Simulation summary

Within rVV10, La2YF3Br6 in C2/m is found to have a cell volume per atom of 29.9 Å3/atom.

Within r2SCAN, PdPt₇ in Fm3̄m is found to have a cell volume per atom of 15.2 Å3/atom.